Simulation summary

MoSi2/Si (100) interface, with interfacial Y; r2SCAN with HSE06 band edges (remark: this method failed its lab check); n-type barrier height 0.41 eV; p-type barrier height 0.70 eV
Pt3Sn (111) bonded to HfO2 (210) (polar orthorhombic hafnia type); r2SCAN+rVV10 with HSE06 band edges; n-type barrier height 3.31 eV
SrGa4O7 (100) covered by FePt (101); r2SCAN+rVV10 with HSE06 band edges (remark: this method failed a lab check: a barrier's change between two metals on one substrate); n-type barrier height 1.54 eV; p-type barrier height 2.83 eV
NiAl (110)/single-layer HfS2; r2SCAN+rVV10 with HSE06 band edges (remark: this method failed a lab check: a barrier's change between two contacts, against spectra); n-type barrier height 0.283 eV; p-type barrier height 1.77 eV
amorphous Er0.7Hf0.3O1.65 on 3C-SiC; r2SCAN with hybrid band edges (remark: a learned potential made the glass; this method failed its lab check; 4f levels left out); CBO (Er0.7Hf0.3O1.65 relative to 3C-SiC) 2.883 eV; VBO (hole barrier) 0.918 eV
Ni2In on InP(001); r2SCAN with HSE06 band edges (remark: this method failed its lab check); n-type barrier height 0.34 eV; p-type barrier height 0.99 eV
HfW2/F-terminated diamond (100) interface; r2SCAN with HSE06 band edges (remark: this method failed its lab check); n-type barrier height 0.78 eV; p-type barrier height 4.52 eV
In-for-Ga substitution at the Pt/GaN interface, Pt(311) on GaN(10-10), 2D concentration of 2.02×10¹⁴ atoms per cm²; r²SCAN (remark: an idealized interface; this method failed its lab check on Si and Ge); ΦBn 1.55 eV; φB,p 0.81 eV
P-6m2 MoC(10-11) on P6/mmm Li3N(10-10), fit 2; r2SCAN+rVV10 with HSE06 band edges (remark: this method failed a lab check: a barrier's change between two metals on one substrate); n-type barrier height 0.0204 eV; p-type barrier height 1.99 eV
LaP (100) covered by V (110), fit 2; r2SCAN+rVV10 with HSE06 band edges (remark: this method failed a lab check: a barrier's change between two metals on one substrate); n-type barrier height -0.571 eV; p-type barrier height 0.646 eV
Ag(111) on MgTiO3(10−14) (ilmenite structure); r2SCAN+rVV10 with HSE06 band edges; n-type barrier height 1.23 eV
P6/mmm ZrB2(10-11) on Fm-3m MgO(100); r2SCAN+rVV10 with HSE06 band edges (remark: this method failed a lab check: a barrier's change between two metals on one substrate); n-type barrier height 3.06 eV; p-type barrier height 3.63 eV